tetragonal ScMgAu2 [P4/mmm] was studied in r²SCAN, where its unit-cell volume equals 74.13 Å³ and its number of formula units Z equals 1.
CuAu-ordered Ga2AsP [P-4m2] was studied in GGA-PBE, where its unit-cell volume equals 90.38 Å³, its number of atoms in the cell equals 4 and its volume per atom equals 22.59 Å³.
Within HSE06, cubic CrAu3 [Pm-3m] (remark: not the ground state) is found to have a unit-cell volume (4 atoms) of 69.44 Å³.
TaWSe5 [C2/c] was studied in GGA-PBEsol, where its unit-cell volume (Z = 4) equals 683.6 Å³ and its volume per atom equals 24.42 Å³.
monoclinic Rb2NaIrBr6 [C2/m] was studied in GGA-PBEsol, where its unit-cell volume (Z = 2) equals 655.5 Å³.
Within r²SCAN+D3(BJ), monoclinic InSb3SSe5 [Cm] is found to have a unit-cell volume of 528.6 Å³, a number of formula units Z of 2 and a volume per atom of 26.43 Å³.
Within GGA-PBEsol, orthorhombic Ti2CrCo3Sb3 [Imm2] is found to have a unit-cell volume of 292.5 Å³ and a number of atoms in the cell of 18.
hexagonal MoN [P63/mmc] was studied in AM05, where its unit-cell volume (Z = 4) equals 78.14 Å³.
hexagonal Ca3InN3 [P63/m] was studied in r²SCAN, where its unit-cell volume (Z = 2) equals 240.6 Å³.
Cu3AuSb8 [C2/m] was studied in GGA-PBEsol, where its unit-cell volume equals 559.0 Å³ and its number of formula units Z equals 2.
Within PET-MAD-S 1.6+D3(BJ) (machine-learned potential), rhombohedral C5N4 [R3c] is found to have a unit-cell volume (hexagonal axes, 54 atoms) of 855.7 Å³.
monoclinic Nb3Mo2CrC4N2 [C2/m] was studied in PET-OMat-S (machine-learned potential) (remark: not the ground state), where its unit-cell volume equals 259.3 Å³ and its number of formula units Z equals 2.
Within SevenNet-l3i5+D3(BJ) (machine-learned potential), vacancy-ordered double perovskite Rb2SnCl6 [Fm-3m] is found to have a unit-cell volume of 1042 Å³ and a number of formula units Z of 4.
tetragonal SrAu2Ga2 [P4/nmm] was studied in GGA-PBEsol, where its unit-cell volume (10 atoms) equals 209.0 Å³.
CaMgGa4Te8 [P-4] was studied in r²SCAN, where its unit-cell volume (14 atoms) equals 482.4 Å³.
Y2O(TeO3)2 [P42/ncm] was studied in r²SCAN, where its unit-cell volume (44 atoms) equals 626.1 Å³ and its volume per atom equals 14.23 Å³.
Within r²SCAN, tetragonal ScZrPd6 [P4/mmm] is found to have a unit-cell volume (Z = 1) of 126.5 Å³.
Within BEEF-vdW, Ti2Bi5O12 [C2/m] is found to have a unit-cell volume (38 atoms) of 557.6 Å³ and a volume per atom of 14.67 Å³.
tetragonal Li4AlB8 [I4/mmm] was studied in r²SCAN, where its unit-cell volume (26 atoms) equals 261.6 Å³.
Within r²SCAN, hexagonal LiAlO2 [P63mc] is found to have a unit-cell volume of 128.5 Å³ and a number of formula units Z of 4.
orthorhombic Sc4MgAg3 [Pmmm] was studied in r²SCAN, where its unit-cell volume (Z = 1) equals 164.6 Å³.
Within r²SCAN, tetragonal Mn5Rh [P4/mmm] is found to have a unit-cell volume of 91.56 Å³ and a number of formula units Z of 1.
Within GGA-PBE, tetragonal NaAgSc2Te4 [P4/mmm] is found to have a unit-cell volume (8 atoms) of 214.8 Å³.
Tc2Al5 [C2/m] was studied in r²SCAN, where its unit-cell volume equals 199.1 Å³, its number of formula units Z equals 2 and its volume per atom equals 14.22 Å³.